crystal, symmetry, functional, magnetic moment [μB/formula unit]
Ca2Rh2As, C2/c, r2SCAN, 0.00